| crystal | symmetry | case | functional | remark | effective mass m* of electrons along the axis of largest mass from the HSE06 hybrid functional [mₑ] |
|---|---|---|---|---|---|
| Cd9O2S7 | P-4m2 | carriers: electrons | DFT-HSE06 | or more | 50 |